Q: What does r2SCAN give for SrMg2FeH8 (space group P-3m1)?
A: The bulk over shear modulus is 1.19, the longitudinal sound speed is 6.44 km/s, the transverse sound speed is 4.05 km/s, the mean sound speed is 4.46 km/s, the Debye temperature is 629 K and the minimum lattice thermal conductivity is 1.8 W/(m K).

Task: estimate the r²SCAN+rVV10 result for Rb2Sc2PaS6 (space group C2/m).
Answer: bulk over shear modulus 1.74, longitudinal sound speed 4.37 km/s, transverse sound speed 2.50 km/s, mean sound speed 2.77 km/s, Debye temperature 274 K and minimum lattice thermal conductivity 0.57 W/(m K)

Q: What does r2SCAN give for Ca2AgSn3 (space group Cm) (remark: metallic, and in good metals electrons carry most of the heat)?
A: The bulk over shear modulus is 3.43, the longitudinal sound speed is 3.43 km/s, the transverse sound speed is 1.57 km/s, the mean sound speed is 1.77 km/s, the Debye temperature is 177 K and the minimum lattice thermal conductivity is 0.41 W/(m K).

Task: estimate the r²SCAN+U result for Na3Ce2(CO3)4F (space group P63/mmc).
Answer: bulk over shear modulus 2.92, longitudinal sound speed 5.54 km/s, transverse sound speed 2.69 km/s, mean sound speed 3.02 km/s, Debye temperature 398 K and minimum lattice thermal conductivity 1.2 W/(m K)

Q: What does r²SCAN+rVV10 give for Al2Se5 (space group I4/m)?
A: The bulk over shear modulus is 1.12, the longitudinal sound speed is 3.88 km/s, the transverse sound speed is 2.48 km/s, the mean sound speed is 2.73 km/s, the Debye temperature is 280 K and the minimum lattice thermal conductivity is 0.59 W/(m K).

Task: estimate the r2SCAN result for Y4AlGe4 (space group C2/m) (remark: metallic, and in good metals electrons carry most of the heat).
Answer: bulk over shear modulus 1.59, longitudinal sound speed 5.20 km/s, transverse sound speed 3.04 km/s, mean sound speed 3.38 km/s, Debye temperature 359 K and minimum lattice thermal conductivity 0.80 W/(m K)

Q: What does r2SCAN give for La6FeGe2 (space group P-62m) (remark: metallic, and in good metals electrons carry most of the heat)?
A: The bulk over shear modulus is 1.75, the longitudinal sound speed is 3.57 km/s, the transverse sound speed is 2.03 km/s, the mean sound speed is 2.26 km/s, the Debye temperature is 219 K and the minimum lattice thermal conductivity is 0.45 W/(m K).

Task: estimate the r2SCAN result for Sr2Ca3Mg4 (space group P-3m1) (remark: metallic, and in good metals electrons carry most of the heat).
Answer: bulk over shear modulus 2.28, longitudinal sound speed 4.13 km/s, transverse sound speed 2.17 km/s, mean sound speed 2.43 km/s, Debye temperature 220 K and minimum lattice thermal conductivity 0.44 W/(m K)

Q: What does r²SCAN+U give for FeSc2TiO6 (space group P1)?
A: The bulk over shear modulus is 2.54, the longitudinal sound speed is 8.01 km/s, the transverse sound speed is 4.07 km/s, the mean sound speed is 4.56 km/s, the Debye temperature is 608 K and the minimum lattice thermal conductivity is 1.8 W/(m K).

Q: What does r2SCAN give for Bi2ZnO4 (space group C2/m)?
A: The bulk over shear modulus is 2.04, the longitudinal sound speed is 3.40 km/s, the transverse sound speed is 1.85 km/s, the mean sound speed is 2.07 km/s, the Debye temperature is 249 K and the minimum lattice thermal conductivity is 0.65 W/(m K).

Task: estimate the r²SCAN+rVV10 result for C4H8N2O3 (space group P2_1).
Answer: bulk over shear modulus 2.10, longitudinal sound speed 5.24 km/s, transverse sound speed 2.83 km/s, mean sound speed 3.16 km/s, Debye temperature 474 K and minimum lattice thermal conductivity 1.5 W/(m K)

Task: estimate the r2SCAN result for NdBi2O4Cl (space group P4/mmm).
Answer: bulk over shear modulus 2.10, longitudinal sound speed 3.90 km/s, transverse sound speed 2.10 km/s, mean sound speed 2.35 km/s, Debye temperature 269 K and minimum lattice thermal conductivity 0.67 W/(m K)

Task: estimate the r²SCAN+U result for CoTi(SO4)3 (space group Cc).
Answer: bulk over shear modulus 2.04, longitudinal sound speed 6.20 km/s, transverse sound speed 3.38 km/s, mean sound speed 3.77 km/s, Debye temperature 470 K and minimum lattice thermal conductivity 1.3 W/(m K)

Q: What does r2SCAN give for BaSrGeO4 (space group P2_1/m)?
A: The bulk over shear modulus is 2.80, the longitudinal sound speed is 4.13 km/s, the transverse sound speed is 2.03 km/s, the mean sound speed is 2.28 km/s, the Debye temperature is 264 K and the minimum lattice thermal conductivity is 0.69 W/(m K).

Q: What does r2SCAN give for ordered BaIn0.5Al3.5 (space group P-4m2) (remark: metallic, and in good metals electrons carry most of the heat)?
A: The bulk over shear modulus is 1.47, the longitudinal sound speed is 5.04 km/s, the transverse sound speed is 3.01 km/s, the mean sound speed is 3.33 km/s, the Debye temperature is 342 K and the minimum lattice thermal conductivity is 0.73 W/(m K).

Task: estimate the r2SCAN result for HfZr8 (space group P6/mmm) (remark: metallic, and in good metals electrons carry most of the heat).
Answer: bulk over shear modulus 1.85, longitudinal sound speed 4.85 km/s, transverse sound speed 2.72 km/s, mean sound speed 3.02 km/s, Debye temperature 317 K and minimum lattice thermal conductivity 0.71 W/(m K)

Task: estimate the r²SCAN+rVV10 result for Cs2SiSe2S (space group C2/m).
Answer: bulk over shear modulus 2.27, longitudinal sound speed 2.64 km/s, transverse sound speed 1.39 km/s, mean sound speed 1.56 km/s, Debye temperature 141 K and minimum lattice thermal conductivity 0.28 W/(m K)

Q: What does r²SCAN+rVV10 give for Na2Zn2(C2O4)3·2H2O (space group P2_1/c)?
A: The bulk over shear modulus is 2.38, the longitudinal sound speed is 4.56 km/s, the transverse sound speed is 2.37 km/s, the mean sound speed is 2.65 km/s, the Debye temperature is 357 K and the minimum lattice thermal conductivity is 1.1 W/(m K).

Task: estimate the r²SCAN+rVV10 result for CaIn2Bi5 (space group I4/mmm) (remark: metallic, and in good metals electrons carry most of the heat).
Answer: bulk over shear modulus 5.19, longitudinal sound speed 2.58 km/s, transverse sound speed 1.01 km/s, mean sound speed 1.15 km/s, Debye temperature 110 K and minimum lattice thermal conductivity 0.27 W/(m K)

Q: What does r2SCAN give for BaIn4Sn2 (space group P4_2/mnm) (remark: metallic, and in good metals electrons carry most of the heat)?
A: The bulk over shear modulus is 5.92, the longitudinal sound speed is 2.65 km/s, the transverse sound speed is 0.98 km/s, the mean sound speed is 1.12 km/s, the Debye temperature is 107 K and the minimum lattice thermal conductivity is 0.26 W/(m K).

Task: estimate the r2SCAN result for Nd4N2Se3 (space group C2/c).
Answer: bulk over shear modulus 2.03, longitudinal sound speed 4.27 km/s, transverse sound speed 2.33 km/s, mean sound speed 2.60 km/s, Debye temperature 267 K and minimum lattice thermal conductivity 0.59 W/(m K)

Task: estimate the r²SCAN+U result for MnHfSb2O8 (space group Cmmm).
Answer: bulk over shear modulus 2.06, longitudinal sound speed 6.72 km/s, transverse sound speed 3.65 km/s, mean sound speed 4.07 km/s, Debye temperature 529 K and minimum lattice thermal conductivity 1.5 W/(m K)

Q: What does r2SCAN give for K2BaNb2O7 (space group I4/mmm)?
A: The bulk over shear modulus is 1.99, the longitudinal sound speed is 6.06 km/s, the transverse sound speed is 3.33 km/s, the mean sound speed is 3.71 km/s, the Debye temperature is 450 K and the minimum lattice thermal conductivity is 1.2 W/(m K).

Task: estimate the r²SCAN+rVV10 result for AgSn4Se5 (space group I4/m) (remark: metallic, and in good metals electrons carry most of the heat).
Answer: bulk over shear modulus 2.66, longitudinal sound speed 3.74 km/s, transverse sound speed 1.87 km/s, mean sound speed 2.10 km/s, Debye temperature 214 K and minimum lattice thermal conductivity 0.49 W/(m K)

Q: What does r2SCAN give for Sr4CaZn (space group P4/mmm) (remark: metallic, and in good metals electrons carry most of the heat)?
A: The bulk over shear modulus is 1.70, the longitudinal sound speed is 3.15 km/s, the transverse sound speed is 1.81 km/s, the mean sound speed is 2.01 km/s, the Debye temperature is 169 K and the minimum lattice thermal conductivity is 0.30 W/(m K).

Task: estimate the r²SCAN+U result for SrNiRuO6 (space group C2).
Answer: bulk over shear modulus 2.72, longitudinal sound speed 5.71 km/s, transverse sound speed 2.83 km/s, mean sound speed 3.18 km/s, Debye temperature 404 K and minimum lattice thermal conductivity 1.1 W/(m K)

Task: estimate the r2SCAN result for SrAu2Ga2Sn (space group P-3m1) (remark: metallic, and in good metals electrons carry most of the heat).
Answer: bulk over shear modulus 3.62, longitudinal sound speed 3.02 km/s, transverse sound speed 1.36 km/s, mean sound speed 1.53 km/s, Debye temperature 161 K and minimum lattice thermal conductivity 0.40 W/(m K)

Q: What does r2SCAN give for LaAgAuIn (space group F-43m) (remark: metallic, and in good metals electrons carry most of the heat)?
A: The bulk over shear modulus is 4.38, the longitudinal sound speed is 3.21 km/s, the transverse sound speed is 1.34 km/s, the mean sound speed is 1.52 km/s, the Debye temperature is 159 K and the minimum lattice thermal conductivity is 0.40 W/(m K).

Q: What does r2SCAN give for NdRh4B4 (space group P4_2/nmc) (remark: metallic, and in good metals electrons carry most of the heat)?
A: The bulk over shear modulus is 2.33, the longitudinal sound speed is 6.33 km/s, the transverse sound speed is 3.31 km/s, the mean sound speed is 3.70 km/s, the Debye temperature is 483 K and the minimum lattice thermal conductivity is 1.4 W/(m K).

Task: estimate the r2SCAN result for YHfZn4 (space group Pmmm) (remark: metallic, and in good metals electrons carry most of the heat).
Answer: bulk over shear modulus 1.61, longitudinal sound speed 4.62 km/s, transverse sound speed 2.70 km/s, mean sound speed 2.99 km/s, Debye temperature 340 K and minimum lattice thermal conductivity 0.81 W/(m K)

Q: What does r2SCAN give for Ba3Sc2O5S (space group P4/mmm)?
A: The bulk over shear modulus is 2.12, the longitudinal sound speed is 5.27 km/s, the transverse sound speed is 2.84 km/s, the mean sound speed is 3.17 km/s, the Debye temperature is 361 K and the minimum lattice thermal conductivity is 0.89 W/(m K).

Task: estimate the r2SCAN result for Sr2LaNi4Ga2 (space group C2/m) (remark: metallic, and in good metals electrons carry most of the heat).
Answer: bulk over shear modulus 2.35, longitudinal sound speed 3.64 km/s, transverse sound speed 1.90 km/s, mean sound speed 2.12 km/s, Debye temperature 231 K and minimum lattice thermal conductivity 0.55 W/(m K)